formula  symmetry  theory  result
Ti12Ga3Al  P4/mmm  DFT-r2SCAN  energy above hull (E_hull) 15 meV/atom; E_coh per atom 4.59 eV per atom; DOS at the Fermi level 0.87 per eV per atom; γ_band 32.6 mJ/(mol K²); ρ_calc 5.17 g/cm³
KCu4Cl7  Pmn21  r²SCAN+U+rVV10  energy above hull (E_hull) 33 meV/atom; DOS at the Fermi level 0.15 per eV per atom; γ_band 4.2 mJ/(mol K²); ρ_calc 3.33 g/cm³
Ca2LaSbN  P4/mmm  DFT-r2SCAN  energy above hull (E_hull) 58 meV/atom; E_coh per atom 4.32 eV per atom; DOS at the Fermi level 0.43 per eV per atom; γ_band 5.10 mJ/(mol K²); ρ_calc 4.89 g/cm³; SOC-corrected formation energy -1.235 eV per atom
CaNb2Rh3  P4/mmm  DFT-r2SCAN  energy above hull (E_hull) 69 meV/atom; E_coh per atom 5.59 eV per atom; DOS at the Fermi level 1.09 per eV per atom; γ_band 15.42 mJ/(mol K²); ρ_calc 8.42 g/cm³
CrIr  Pmma  DFT-r2SCAN  energy above hull (E_hull) 0.0 meV/atom; E_coh per atom 5.56 eV per atom; DOS at the Fermi level 0.53 per eV per atom; γ_band 2.48 mJ/(mol K²); ρ_calc 15.08 g/cm³; SOC-corrected formation energy -0.251 eV per atom
CH3NH3PoI3  Pm  DFT-r2SCAN  energy above hull (E_hull) 58 meV/atom; E_coh per atom 2.99 eV per atom; DOS at the Fermi level 0.10 per eV per atom; γ_band 2.9 mJ/(mol K²); ρ_calc 4.01 g/cm³; SOC-corrected formation energy -0.304 eV per atom
SrPtAuIn  R3m  DFT-r2SCAN  energy above hull (E_hull) 85 meV/atom; E_coh per atom 4.04 eV per atom; DOS at the Fermi level 0.43 per eV per atom; γ_band 4.04 mJ/(mol K²); ρ_calc 10.01 g/cm³; SOC-corrected formation energy -0.700 eV per atom
Sc2IrGa6  Cmmm  DFT-r2SCAN  energy above hull (E_hull) 75 meV/atom; E_coh per atom 4.14 eV per atom; DOS at the Fermi level 0.31 per eV per atom; γ_band 6.57 mJ/(mol K²); ρ_calc 7.61 g/cm³; SOC-corrected formation energy -0.556 eV per atom
CsMnTc2O8  C2/m  DFT-r2SCAN  energy above hull (E_hull) 101 meV/atom; E_coh per atom 5.01 eV per atom; DOS at the Fermi level 0.38 per eV per atom; γ_band 10.8 mJ/(mol K²); ρ_calc 3.76 g/cm³
Au4GaSn2Sb  P2/m  DFT-r2SCAN  energy above hull (E_hull) 66 meV/atom; E_coh per atom 3.27 eV per atom; DOS at the Fermi level 0.44 per eV per atom; γ_band 8.32 mJ/(mol K²); ρ_calc 11.43 g/cm³; SOC-corrected formation energy -0.067 eV per atom
Zr4AuInN2  P-6m2  DFT-r2SCAN  energy above hull (E_hull) 55 meV/atom; E_coh per atom 5.99 eV per atom; DOS at the Fermi level 0.41 per eV per atom; γ_band 7.68 mJ/(mol K²); ρ_calc 8.60 g/cm³; SOC-corrected formation energy -1.227 eV per atom
CaLaGaGe  Amm2  DFT-r2SCAN  energy above hull (E_hull) 52 meV/atom; E_coh per atom 3.97 eV per atom; DOS at the Fermi level 0.38 per eV per atom; γ_band 3.56 mJ/(mol K²); ρ_calc 5.03 g/cm³
Y3Sb2S  Immm  r²SCAN+rVV10  energy above hull (E_hull) 41 meV/atom; E_coh per atom 5.28 eV per atom; DOS at the Fermi level 0.29 per eV per atom; γ_band 4.08 mJ/(mol K²); ρ_calc 5.62 g/cm³; SOC-corrected formation energy -1.666 eV per atom
TiTa2Nb  Fm-3m  DFT-r2SCAN  energy above hull (E_hull) 61 meV/atom; E_coh per atom 6.70 eV per atom; DOS at the Fermi level 1.40 per eV per atom; γ_band 13.20 mJ/(mol K²); ρ_calc 11.69 g/cm³; SOC-corrected formation energy 0.048 eV per atom
Ta2Te2Se  C2/m  r²SCAN+rVV10  energy above hull (E_hull) 45 meV/atom; E_coh per atom 5.41 eV per atom; DOS at the Fermi level 0.41 per eV per atom; γ_band 4.85 mJ/(mol K²); ρ_calc 9.17 g/cm³; SOC-corrected formation energy -0.536 eV per atom
PaPuV2O8  P1  DFT-r2SCAN  energy above hull (E_hull) 46 meV/atom; E_coh per atom 6.69 eV per atom; DOS at the Fermi level 0.20 per eV per atom; γ_band 5.6 mJ/(mol K²); ρ_calc 8.31 g/cm³; SOC-corrected formation energy -3.228 eV per atom